{"formula": "AlCu", "sg": "Pnma", "xc": "DFT-r2SCAN", "states at the Fermi level [per eV per atom]": 0.21}
{"formula": "PuCuFrSe₃", "sg": "Cmcm", "xc": "r2SCAN+rVV10 shifted to the HSE06 gap", "refractive index at long wavelengths": 2.83, "electronic permittivity": 8.02, "birefringence at long wavelengths": 0.808, "birefringence at 589 nm": 1.052, "onset of direct absorption at 1 per μm [eV]": 1.29}
{"formula": "PbGeP₂O₈", "sg": "C2/c", "case": "neutral Ge vacancy defect (Vac(Ge)), 48-atom supercell, referenced to the pure elements", "xc": "DFT-PBEsol", "defect formation energy [eV]": 11.42}
{"formula": "AgCeCsSe₃", "sg": "P2₁/m", "xc": "r2SCAN+rVV10", "electron mass (along b) [m_e]": 34}
{"formula": "ZnAu₈Ag₂", "sg": "C2/m", "xc": "DFT-r2SCAN", "field gradient Vzz (Ag) [×10²¹ V/m²]": -1.04, "field gradient's asymmetry (Ag)": 0.61, "field gradient Vzz (Zn) [×10²¹ V/m²]": 0.64, "field gradient's asymmetry (Zn)": 0.76, "quadrupole coupling size (Zn) [MHz]": 1.90, "highest NQR line (Zn) [MHz]": 0.522}
{"formula": "melt-quenched amorphous O-Te (33.3 at.% Te, balance O)", "case": "native O interstitial (Oᵢ), mean value for the sites sampled", "xc": "DFT-HSE06", "remark": "this method failed its lab check; a learned potential made the glass; only 2 of 6 sites gave a value", "effective correlation energy U (charge 0) [eV]": 1.45}
{"formula": "Zn₆TaZr", "sg": "P4/mmm", "xc": "DFT-r2SCAN", "shear modulus [GPa]": 63.1, "Young's modulus [GPa]": 162, "Poisson ratio": 0.28, "density [g/cm³]": 8.89, "hydrostatic bulk modulus [GPa]": 124, "universal anisotropy index": 0.84}
{"formula": "(001) orthorhombic antiperovskite Ba₃GeO surface", "case": "film 3.7 angstroms in thickness", "xc": "r2SCAN+D3(BJ)", "surface ionization energy [eV]": 2.10}